| crystal | space group | functional | result |
|---|---|---|---|
| Pd$_{3}$SrO$_{4}$ | Pm$\bar{3}$n | r2SCAN meta-GGA | Bader partial charge averaged over Sr sites 1.58 e; Bader partial charge averaged over Pd sites 0.82 e; Bader partial charge averaged over O sites -1.01 e |
| BiSb$_{3}$ | Pmm2 | r2SCAN+rVV10 | Bader partial charge averaged over Bi sites 0.23 e; Bader partial charge averaged over Sb sites -0.08 e |
| InAlSe2 | I4/mcm | r2SCAN+rVV10 | Bader partial charge averaged over In sites 0.57 e; Bader partial charge averaged over Al sites 2.23 e; Bader partial charge averaged over Se sites -1.40 e |
| Bi$_{2}$Sn$_{2}$KCs | P3m1 | r2SCAN+rVV10 | Bader partial charge averaged over Cs sites 0.68 e; Bader partial charge averaged over K sites 0.75 e; Bader partial charge averaged over Sn sites -0.11 e; Bader partial charge averaged over Bi sites -0.60 e |
| Ni$_{4}$Ti$_{3}$Zr$_{2}$ | P2$_{1}$/c | r2SCAN meta-GGA | Bader partial charge averaged over Zr sites 1.46 e; Bader partial charge averaged over Ti sites 1.22 e; Bader partial charge averaged over Ni sites -1.64 e |
| Cu$_{2}$CeLi$_{2}$S$_{4}$ | C2/m | r2SCAN meta-GGA | Bader partial charge averaged over Li sites 0.91 e; Bader partial charge averaged over Ce sites 1.88 e; Bader partial charge averaged over Cu sites 0.46 e; Bader partial charge averaged over S sites -1.16 e |
| Ba2Ag4Zn3Al | P-4m2 | r2SCAN meta-GGA | Bader partial charge averaged over Ba sites 1.26 e; Bader partial charge averaged over Ag sites -0.79 e; Bader partial charge averaged over Zn sites -0.02 e; Bader partial charge averaged over Al sites 0.69 e |
| Zn$_{4}$MoZr | F$\bar{4}$3m | r2SCAN meta-GGA | Bader partial charge averaged over Zr sites 1.41 e; Bader partial charge averaged over Mo sites -0.12 e; Bader partial charge averaged over Zn sites -0.32 e |
| Zn$_{3}$AgY | Cmcm | r2SCAN meta-GGA | Bader partial charge averaged over Y sites 1.73 e; Bader partial charge averaged over Ag sites -0.79 e; Bader partial charge averaged over Zn sites -0.31 e |
| Ru$_{3}$La$_{2}$ | Fdd2 | r2SCAN meta-GGA | Bader partial charge averaged over La sites 1.32 e; Bader partial charge averaged over Ru sites -0.88 e |
| AlNaSiO$_{4}$ | Pca2$_{1}$ | r2SCAN meta-GGA | Bader partial charge averaged over Na sites 0.89 e; Bader partial charge averaged over Al sites 2.58 e; Bader partial charge averaged over Si sites 3.33 e; Bader partial charge averaged over O sites -1.70 e |
| WZrMn$_{2}$O$_{8}$ | Cmmm | r2SCAN+U | Bader partial charge averaged over Mn sites 1.89 e; Bader partial charge averaged over Zr sites 2.69 e; Bader partial charge averaged over W sites 3.20 e; Bader partial charge averaged over O sites -1.21 e |
| TlSmTe2 | R-3m | r2SCAN+rVV10 | Bader partial charge averaged over Tl sites 0.50 e; Bader partial charge averaged over Sm sites 1.74 e; Bader partial charge averaged over Te sites -1.12 e |
| TiFeNaS$_{3}$ | P2$_{1}$/m | r2SCAN meta-GGA | Bader partial charge averaged over Na sites 0.88 e; Bader partial charge averaged over Fe sites 0.77 e; Bader partial charge averaged over Ti sites 1.73 e; Bader partial charge averaged over S sites -1.13 e |
| Al$_{2}$GaPd$_{2}$NiHf$_{3}$ | Amm2 | r2SCAN meta-GGA | Bader partial charge averaged over Hf sites 1.64 e; Bader partial charge averaged over Ni sites -2.39 e; Bader partial charge averaged over Pd sites -2.26 e; Bader partial charge averaged over Ga sites -0.34 e; Bader partial charge averaged over Al sites 1.17 e |
| KLaPuCl6 | P-31c | r2SCAN+U | Bader partial charge averaged over K sites 0.89 e; Bader partial charge averaged over La sites 2.09 e; Bader partial charge averaged over Pu sites 1.64 e; Bader partial charge averaged over Cl sites -0.77 e |
| Y2ZrPd9 | P4/mmm | r2SCAN meta-GGA | Bader partial charge averaged over Y sites 1.73 e; Bader partial charge averaged over Zr sites 1.82 e; Bader partial charge averaged over Pd sites -0.59 e |
| Zn$_{2}$FrHP$_{2}$O$_{8}$ | Cmce | r2SCAN meta-GGA | Bader partial charge averaged over Fr sites 0.94 e; Bader partial charge averaged over Zn sites 1.41 e; Bader partial charge averaged over H sites 0.66 e; Bader partial charge averaged over P sites 3.87 e; Bader partial charge averaged over O sites -1.52 e |
| C$_{6}$H$_{4}$N$_{4}$O$_{3}$Zn | P2$_{1}$/c | r2SCAN+rVV10 | Bader partial charge averaged over Zn sites 1.37 e; Bader partial charge averaged over C sites 0.45 e; Bader partial charge averaged over O sites -1.08 e; Bader partial charge averaged over N sites -0.36 e; Bader partial charge averaged over H sites 0.15 e |
| RbCsSbF$_{5}$ | Cmcm | r2SCAN meta-GGA | Bader partial charge averaged over Cs sites 0.92 e; Bader partial charge averaged over Rb sites 0.92 e; Bader partial charge averaged over Sb sites 2.17 e; Bader partial charge averaged over F sites -0.80 e |
| Ac4PdO7 | C2/m | r2SCAN meta-GGA | Bader partial charge averaged over Pd sites 0.73 e; Bader partial charge averaged over Ac sites 2.22 e; Bader partial charge averaged over O sites -1.37 e |
| Mn$_{7}$PrO$_{12}$ | R$\bar{3}$ | r2SCAN+U | Bader partial charge averaged over Pr sites 2.24 e; Bader partial charge averaged over Mn sites 1.81 e; Bader partial charge averaged over O sites -1.24 e |
| In$_{2}$Pd$_{3}$Y | Pnma | r2SCAN meta-GGA | Bader partial charge averaged over Y sites 1.77 e; Bader partial charge averaged over Pd sites -0.83 e; Bader partial charge averaged over In sites 0.36 e |
| silver dinitrate | P2_1/c | r2SCAN+rVV10 | Bader partial charge averaged over Ag sites 1.10 e; Bader partial charge averaged over N sites 0.90 e; Bader partial charge averaged over O sites -0.48 e |
| HgAgF$_{4}$ | I4/mcm | r2SCAN meta-GGA | Bader partial charge averaged over Ag sites 1.27 e; Bader partial charge averaged over Hg sites 1.40 e; Bader partial charge averaged over F sites -0.67 e |
| YTiO3 | Cc | r2SCAN+U | Bader partial charge averaged over Y sites 2.24 e; Bader partial charge averaged over Ti sites 1.94 e; Bader partial charge averaged over O sites -1.39 e |
| ordered Ga$_{0.5}$Al$_{0.5}$ | I4$_{1}$/amd | r2SCAN meta-GGA | Bader partial charge averaged over Ga sites -0.56 e; Bader partial charge averaged over Al sites 0.56 e |
| BiGaMg$_{14}$ | P$\bar{6}$m2 | r2SCAN meta-GGA | Bader partial charge averaged over Ga sites -2.78 e; Bader partial charge averaged over Bi sites -2.61 e |
| Mn$_{2}$MgK$_{3}$Cl$_{9}$ | P$\bar{3}$m1 | r2SCAN+U+rVV10 | Bader partial charge averaged over K sites 0.90 e; Bader partial charge averaged over Mg sites 1.74 e; Bader partial charge averaged over Mn sites 1.47 e; Bader partial charge averaged over Cl sites -0.82 e |
| In$_{2}$Pd$_{8}$Se | P4/mmm | r2SCAN meta-GGA | Bader partial charge averaged over Pd sites -0.19 e; Bader partial charge averaged over In sites 0.86 e; Bader partial charge averaged over Se sites -0.17 e |
| Co$_{2}$Er$_{3}$Ge$_{4}$ | C2/m | r2SCAN meta-GGA | Bader partial charge averaged over Er sites 1.54 e; Bader partial charge averaged over Co sites -0.38 e; Bader partial charge averaged over Ge sites -0.96 e |
| Sn$_{2}$ZnSr$_{3}$ | Pnma | r2SCAN meta-GGA | Bader partial charge averaged over Sr sites 1.33 e; Bader partial charge averaged over Zn sites -0.45 e; Bader partial charge averaged over Sn sites -1.78 e |